DFT results

1. HgNp2I6 [P-31m, no. 162]: r2SCAN+rVV10 separation of the two highest valence bands in the VBM spin channel 0.40 eV
2. CaCo3(CO3)4 [P1, no. 1]: r2SCAN+U separation of the two highest valence bands in the VBM spin channel 0.00 eV